First-principles data

- CrScTeO6 (space group P-31c): r2SCAN+U highest spin moment in any atom-centred sphere 2.42 μB
- TmMn2 (space group P63/mmc): r2SCAN meta-GGA imaginary part of the interband dielectric function at 0.5 eV 48, imaginary part of the interband dielectric function at 0.75 eV 39, imaginary part of the interband dielectric function at 1 eV 34, imaginary part of the interband dielectric function at 1.25 eV 31, imaginary part of the interband dielectric function at 1.5 eV 25, imaginary part of the interband dielectric function at 2 eV 17